Computed values

Task: estimate the r2SCAN+rVV10 shifted to the HSE06 gap result for Ba3BiAs (space group P21/c).
Answer: computed onset above band gap 0.29 eV, onset of direct absorption at 10 per μm 1.63 eV, direct absorption at 589 nm 29 per μm and efficiency of an ideal solar cell 0.5 μm thick by direct absorption 24.9 %

Q: What does r2SCAN+rVV10 give for a film of orthorhombic Rb2S3(100) on chalcopyrite CuAlTe2(110)?
A: The work of separation is 0.661 J/m², the shortest distance across is 2.23 Å and the interface dipole is -1.24 eV.

Task: estimate the r2SCAN result for the titanium gold hydride Ti3AuH3 (space group Pm-3n, cubic).
Answer: interband ε2 (0.5 eV) 45, interband ε2 (0.75 eV) 43, interband ε2 (1 eV) 33, interband ε2 (1.25 eV) 29, interband ε2 (1.5 eV) 33 and interband ε2 (2 eV) 18

Task: estimate the TM result for the vanadium tin platinum sulfide VSn2PtS8 (space group P-3m1, trigonal) (ferromagnetically ordered).
Answer: computed band gap 0.0 eV

Task: estimate the r2SCAN result for Ca2CuO3 (space group Immm).
Answer: energy of formation -2.4 eV/atom

Q: What does r2SCAN and r2SCAN+rVV10 give for Mo3Se4S2 (space group P3m1, trigonal) (remark: signs depend on the cell's orientation)?
A: The electrons' part of the Pockels coefficient (r33) is 1.30 pm/V, the electrons' part of the Pockels coefficient (r51) is -0.18 pm/V, the electrons' part of the Pockels coefficient (r22) is 0.10 pm/V and the electrons' part of the Pockels coefficient (r13) is -0.07 pm/V.

Q: What does BEEF-vdW give for rock-salt YSb (space group Fm-3m, cubic)?
A: The isotropic shear modulus is 35.5 GPa, the isotropic Young's modulus is 88.5 GPa, the isotropic Poisson's ratio is 0.245, the elastic constant C11 is 142 GPa, the elastic constant C12 is 15.7 GPa and the elastic constant C13 is 15.7 GPa.

Q: What does the study of a defect in DD-RSH-CAM (with r2SCAN's lattice and size correction) give for a H interstitial in wurtzite GaN (space group P6_3mc, hexagonal)?
A: The defect's acceptor level by DD-RSH-CAM, above the valence-band top is 3.27 eV, the defect's deepest level by DD-RSH-CAM, from the nearer band edge is 0.36 eV, the interstitial hydrogen's donor level below the conduction-band bottom, by DD-RSH-CAM is 0.36 eV and the formation energy of interstitial H⁺ at the valence-band top, from H2 gas, by DD-RSH-CAM is -0.30 eV.

Task: estimate the r2SCAN result for anti-cotunnite SnMg2.
Answer: reflectance (450 nm) 69 %, reflectance (550 nm) 62 %, reflectance (633 nm) 58 % and reflectance (650 nm) 57 %

Q: What does rVV10 give for Ge4S5Se3 (space group Pm, monoclinic)?
A: The energy of formation is -0.2 eV/atom.

Q: What does HSE06 give for the sodium strontium beryllium fluoride Na2SrBe2F8 (space group R-3m, rhombohedral) (strained +3.6% in shear between [11-20] and [1-100])?
A: The mean electron mass is 0.56 m_e.

Task: estimate the r2SCAN with HSE06's shift result for amorphous S0.35Ge0.3Te0.28As0.07 (remark: a learned potential made the glass; this method failed a lab check: Tauc gap, between like materials).
Answer: computed Tauc gap 1.033 eV

Q: What does r2SCAN give for La6Sb4O12Te3 (space group Fd-3m) (at 300 K)?
A: The lattice thermal conductivity is 2.5 W/(m K), the isotopically pure lattice thermal conductivity is 2.6 W/(m K), the lattice thermal conductivity in 100 nm grains is 1.5 W/(m K), the lattice thermal diffusivity is 1.4 mm²/s, the isochoric heat capacity is 1.84 MJ/(m³ K) and the heat capacity weighted anharmonic linewidth percent of frequency is 2.4.

Q: What does r2SCAN+rVV10 give for the barium tin arsenide BaSnAs (space group P4/nmm, tetragonal)?
A: The resistivity times mean free path along worst axis is 59.9 ×10⁻¹⁶ Ω m².

Q: What does PBEsol give for the iridium cadmium aluminum boride Ir4Cd4AlB (space group C2/m, monoclinic)?
A: The bulk modulus is 161 GPa.

Q: What does r2SCAN with HSE06's shift give for amorphous B38Si37Al25 oxynitride with 36% N (remark: a learned potential made the glass)?
A: The computed Tauc gap is 5.489 eV and the refractive index at 633 nm is 1.705.